## C₁₁H₁₄O₈ (space group P2₁)
r²SCAN+rVV10 results
a-axis electron effective mass: 3.5 mₑ
effective mass of electrons along the crystallographic b axis: 4.4 mₑ

## AuBaGdSSe₂ (space group Cmcm)
r²SCAN+rVV10 results
a-axis electron effective mass: 0.60 mₑ
electron effective mass along the c axis: 1.2 mₑ
effective mass of electrons along the crystallographic b axis: 1.2 mₑ

## C18H18O4S2 (space group C2)
r²SCAN+rVV10 results
effective mass of electrons along the crystallographic b axis: 1.4 mₑ
electron effective mass at 8° from the c axis: 6.0 mₑ
electron mass in a direction 8° away from the perpendicular to the b–c plane: 12 mₑ

## C12H10N4O2 (space group C2/c)
r²SCAN+rVV10 results
effective electron mass at 6° to the [101] direction: 2.5 mₑ
effective electron mass at 27° to the [101̄] direction: 6.2 mₑ
effective mass of electrons along the crystallographic b axis: 26 mₑ

## KS₆TaU (space group P312)
r²SCAN+rVV10 results
electron mass m* in the basal (ab) plane: 44 mₑ

## C6H8IN3O2 (space group P-1)
r²SCAN+rVV10 results
electron effective mass along a direction 3° from [100]: 2.8 mₑ
effective electron mass at 6° to the b* axis: 10 mₑ

## C₁₃H₁₀ClN₃OS (space group P1̄)
r²SCAN+rVV10 results
electron effective mass along a direction 6° from [100]: 4.8 mₑ
effective electron mass at 10° to the [011̄] direction: 20 mₑ
effective electron mass at 5° to the [111] direction: 35 mₑ

## BaMgPSbSr (space group Cmc2₁)
r²SCAN+rVV10 results
a-axis electron effective mass: 0.18 mₑ
electron effective mass along the c axis: 0.82 mₑ
effective mass of electrons along the crystallographic b axis: 1.1 mₑ

## FrCmTe2 (space group P63/mmc)
r²SCAN+rVV10 results
electron mass m* in the basal (ab) plane: 0.49 mₑ
electron effective mass along the c axis: 0.70 mₑ

## melilite-type MgO₇Si₂Sr₂
r²SCAN results
electron mass m* in the basal (ab) plane: 0.45 mₑ
electron effective mass along the c axis: 0.49 mₑ

## BaBe₂F₈Hg (space group C2/m)
r²SCAN results
electron effective mass at 2° from the c axis: 1.8 mₑ
effective mass of electrons in the plane perpendicular to that direction: 1.0 mₑ

## Cu₉In₁₁Se₂₀ (space group I4̄)
r²SCAN+rVV10 results
electron mass m* in the basal (ab) plane: 1.1 mₑ
electron effective mass along the c axis: 0.98 mₑ

## Li₄N₂Ra (space group I4₁/amd)
r²SCAN results
electron mass m* in the basal (ab) plane: 0.29 mₑ
electron effective mass along the c axis: 0.23 mₑ

## I₄PbRa (space group C2/m)
r²SCAN+rVV10 results
effective mass of electrons along the crystallographic b axis: 0.23 mₑ
electron effective mass along a direction 5° from [100]: 0.85 mₑ
electron effective mass along a direction 5° from the reciprocal axis c*: 3.0 mₑ

## Br₂CeO (space group P6₃/mmc)
r²SCAN+rVV10 results
electron mass m* in the basal (ab) plane: 40 mₑ